First-principles data

triclinic Rb$_2$ZnCo$_3$F$_{12}$ (P$\bar{1}$); DFT-HSE06; largest sphere-integrated Co moment magnitude: 3.19 μ_B; largest sphere-integrated F moment magnitude: 0.12 μ_B
orthorhombic Ce$_3$BiO$_4$Cl$_4$ (Pmm2); DFT-HSE06; largest sphere-integrated Ce moment magnitude: 0.94 μ_B